Simulation summary

* Ge$_5$Ru$_3$Y$_2$ in Ibam, electrons: HSE06 with spin–orbit coupling largest ratio of power factor to scattering time at 300 K 5.1 ×10¹⁰ W/(m K² s), largest ratio of power factor to scattering time at 600 K 3.2 ×10¹⁰ W/(m K² s), largest ratio of power factor to scattering time at 900 K 0.86 ×10¹⁰ W/(m K² s)
* AgCl$_3$Cs in I4/mmm, holes: r2SCAN with spin–orbit coupling (remark: The undoped crystal's own electrons and holes change the coefficient by 10 μV/K or more up to 10²¹ per cm³ at 300 K, up to 10²¹ at 600 K and up to 10²¹ at 900 K, and the second set's often at heavier doping and lower temperature too. Those values, of which some even have their sign reversed, hang on the overlap, and on giving electrons and holes the same relaxation time. r2SCAN can close a real gap. HSE06 gives these bands no gap) largest ratio of power factor to scattering time at 300 K 0.064 ×10¹⁰ W/(m K² s), largest ratio of power factor to scattering time at 600 K 0.73 ×10¹⁰ W/(m K² s), largest ratio of power factor to scattering time at 900 K 1.4 ×10¹⁰ W/(m K² s)
* BiSbTe$_3$ in R3m, electrons: r2SCAN with spin–orbit coupling (remark: The undoped crystal's own electrons and holes change the coefficient by 10 μV/K or more up to 10¹⁹ per cm³ at 300 K, up to 10¹⁹ at 600 K and up to 10²⁰ at 900 K, and the second set's often at heavier doping and lower temperature too. Those values, of which some even have their sign reversed, hang on the gap, and on giving electrons and holes the same relaxation time. r2SCAN usually makes a gap too narrow. HSE06 gives these bands a gap of 0.06 eV) largest ratio of power factor to scattering time at 300 K 6.7 ×10¹⁰ W/(m K² s), largest ratio of power factor to scattering time at 600 K 22 ×10¹⁰ W/(m K² s), largest ratio of power factor to scattering time at 900 K 47 ×10¹⁰ W/(m K² s)
* SrCaTeSe in R3m, holes: r2SCAN with spin–orbit coupling largest ratio of power factor to scattering time at 300 K 3.6 ×10¹⁰ W/(m K² s), largest ratio of power factor to scattering time at 600 K 12 ×10¹⁰ W/(m K² s), largest ratio of power factor to scattering time at 900 K 21 ×10¹⁰ W/(m K² s)
* Ba$_2$MgP$_2$ in Cmc2$_1$, holes: HSE06 with spin–orbit coupling maximum power factor per unit relaxation time (PF/τ) for Seebeck magnitudes ≥ 100 μV/K at 300 K 4.4 ×10¹⁰ W/(m K² s)
* Ba2Cu2TeSF2 in P4mm, electrons: r2SCAN with spin–orbit coupling largest ratio of power factor to scattering time at 300 K 6.6 ×10¹⁰ W/(m K² s), largest ratio of power factor to scattering time at 600 K 21 ×10¹⁰ W/(m K² s), largest ratio of power factor to scattering time at 900 K 38 ×10¹⁰ W/(m K² s)
* CaGa$_2$S$_4$ (calcium thiogallate) in Cccm, electrons: HSE06 with spin–orbit coupling largest ratio of power factor to scattering time at 300 K 12 ×10¹⁰ W/(m K² s), largest ratio of power factor to scattering time at 600 K 26 ×10¹⁰ W/(m K² s), largest ratio of power factor to scattering time at 900 K 35 ×10¹⁰ W/(m K² s)
* beta-barium hydroxide, holes: HSE06 with spin–orbit coupling largest ratio of power factor to scattering time at 300 K 4.3 ×10¹⁰ W/(m K² s)